Computed values

| Compound | Space group | Theory | Result |
|---|---|---|---|
| hexagonal Zr3In3Al2 | #189 | r²SCAN | energy above hull (E_hull) 94 meV/atom; crystal binding energy relative to isolated atoms 4.33 eV/atom; D(EF) 0.46 per eV per atom; Sommerfeld parameter γ from the bare DOS at EF 8.72 mJ/(mol K²); volumetric mass density 6.65 g/cc |
| tetragonal PdPt2Au9 | #123 | r²SCAN | energy above hull (E_hull) 24 meV/atom; crystal binding energy relative to isolated atoms 3.86 eV/atom; D(EF) 0.35 per eV per atom; Sommerfeld parameter γ from the bare DOS at EF 10.0 mJ/(mol K²); volumetric mass density 18.59 g/cc; ΔEf with SOC -0.010 eV/atom |